DFT results

PET-MAD-S 1.6+D3(BJ) (machine-learned potential) gives rock-salt CdS (+1% uniaxial strain along [110]) an energy relative to the unstrained cell of 0.573 meV/atom and a uniaxial stress, positive in tension of 0.944 GPa.
r²SCAN predicts that monoclinic Li3BO3 [#14] (at 300 K) has a cubic forces at classical thermal displacements percent of harmonic of 15, a four phonon percent of heat carrying phonons scattering of 7 and a tunnelling percent of conductivity of 9.
r2SCAN+rVV10 predicts that rhombohedral LaCaAsSe [#160] has a bulk modulus of 58 GPa.
r²SCAN gives YbB2O4 [Pbcn] (at 300 K) a median free path (heat carriers) of 5.3 nm, a median speed (heat carriers) of 3.9 km/s and a median lifetime (heat carriers) of 1.2 ps.
r2SCAN + SOC gives tetragonal Rh2FeTa [#123] a magnetic anisotropy constant of -0.71 MJ/m³, a magnetic anisotropy energy of -0.25 meV per magnetic atom and a spin magnetisation of 0.55 T.
r²SCAN gives orthorhombic Al3WV12 [#47] a states at the Fermi level per eV per atom of its element (V 3d) of 1.37, a states at the Fermi level per eV per atom of its element (W 5d) of 0.29 and a states at the Fermi level per eV per atom of its element (Al 3p) of 0.22.
HSE gives HfAs2O7 [P21/c] a theoretical band gap of 6.22 eV.
r²SCAN gives a chemically disordered alloy of Zn0.75Pt0.25O [#186] (remark: The cell didn't keep the structure that is given, since its atoms moved up to 1.2 Å from their sites, so its values are those of a distorted form) a mixing energy of 54.4 meV/atom, an interaction parameter of 0.580 eV per shared site, a density of 7.74 g/cm³ and a volume above Vegard's law of 1.4 %.
r2SCAN+rVV10 gives cementite-type Cr3C(011) on cubic ZnS(110) a shortest distance across of 2.25 Å and an interface dipole of 0.297 eV.
r²SCAN predicts that a crystalline W3TaC4 gate electrode on ZrO2 (remark: a learned potential made the glass) has a work function of the parted electrode of 3.934 eV and a unrelaxed work of separation of 2.022 J/m².
HSE gives cubic Fe4Cu3EuO12 [#204] a sizes of the largest moments within atomic spheres (Eu) of 5.98 μB and a sizes of the largest moments within atomic spheres (Fe) of 3.98 μB.
r²SCAN predicts that monoclinic RbH3S2O8 [#14] has a mean Bader basin volume (Rb) of 27.3 Å³, a mean Bader basin volume (H) of 1.3 Å³, a mean Bader basin volume (S) of 3.7 Å³ and a mean Bader basin volume (O) of 17.4 Å³.
r²SCAN predicts that trigonal Zn2Ni4Ti3 [#164] (remark: metallic, and in good metals electrons carry most of the heat) has a bulk over shear modulus of 3.29, a longitudinal sound speed of 5.59 km/s, a transverse sound speed of 2.60 km/s, a mean sound speed of 2.93 km/s, a Debye temperature of 373 K and a minimum lattice thermal conductivity of 1.1 W/(m K).
r²SCAN predicts that cubic Rh6Y2BC [#225] has a mean on site force constant (Y) of 132 N/m, a mean on site force constant (Rh) of 156 N/m, a mean on site force constant (B) of 189 N/m and a mean on site force constant (C) of 176 N/m.
HISS predicts that tetragonal Sn3Cr [#139] has a density of states within about 0.2 eV of the Fermi level of 0.379 states/eV per atom, a spin polarisation near the Fermi level of -4.75 % and a largest spin moment on one atom of 4.540 μB.
r²SCAN gives tetragonal MgCuAgSiTe4 [#82] an energy of formation of -0.34 eV per atom.